Mo1 Rh1 Ti1 V1 [F4̄3m]; DFT (r2SCAN); plasma frequency 3.29 eV; rms Fermi velocity 3.97 ×10⁵ m/s; resistivity times mean free path 20.4 ×10⁻¹⁶ Ω m²
Au1 Ga1 Mg3 [C2/m]; DFT (r2SCAN); plasma frequency 6.00 eV; rms Fermi velocity 9.18 ×10⁵ m/s; resistivity times mean free path 13.6 ×10⁻¹⁶ Ω m²; lowest plasma frequency 4.46 eV; highest plasma frequency 7.07 eV; resistivity times mean free path along best axis 10.7 ×10⁻¹⁶ Ω m²
D03 FeCo₃; DFT (r2SCAN); plasma frequency 8.04 eV; rms Fermi velocity 5.67 ×10⁵ m/s; resistivity times mean free path 5.52 ×10⁻¹⁶ Ω m²; spin polarisation of current 43 %
Zr4SnTe5 [C2/m]; r2SCAN+rVV10; plasma frequency 2.88 eV; rms Fermi velocity 4.55 ×10⁵ m/s; resistivity times mean free path 28.8 ×10⁻¹⁶ Ω m²; lowest plasma frequency 1.75 eV; highest plasma frequency 3.58 eV; resistivity times mean free path along best axis 20.7 ×10⁻¹⁶ Ω m²
Au1 Sc2 Se1 [Cmcm]; DFT (r2SCAN); plasma frequency 3.18 eV; rms Fermi velocity 4.10 ×10⁵ m/s; resistivity times mean free path 21.3 ×10⁻¹⁶ Ω m²; lowest plasma frequency 1.41 eV; highest plasma frequency 4.41 eV; resistivity times mean free path along best axis 11.2 ×10⁻¹⁶ Ω m²
VAuGa [P4/nmm]; DFT (r2SCAN); plasma frequency 3.75 eV; rms Fermi velocity 3.63 ×10⁵ m/s; resistivity times mean free path 16.4 ×10⁻¹⁶ Ω m²; lowest plasma frequency 1.38 eV; highest plasma frequency 4.49 eV; resistivity times mean free path along best axis 11.7 ×10⁻¹⁶ Ω m²
V2CSe [P63/mmc]; DFT (r2SCAN); plasma frequency 3.11 eV; rms Fermi velocity 2.69 ×10⁵ m/s; resistivity times mean free path 14.6 ×10⁻¹⁶ Ω m²; lowest plasma frequency 2.17 eV; highest plasma frequency 3.49 eV; resistivity times mean free path along best axis 11.2 ×10⁻¹⁶ Ω m²
Cu1 Mg2 Zn3 [R3̄m]; DFT (r2SCAN); plasma frequency 6.53 eV; rms Fermi velocity 10.4 ×10⁵ m/s; resistivity times mean free path 12.6 ×10⁻¹⁶ Ω m²; lowest plasma frequency 6.40 eV; highest plasma frequency 6.60 eV; resistivity times mean free path along best axis 12.4 ×10⁻¹⁶ Ω m²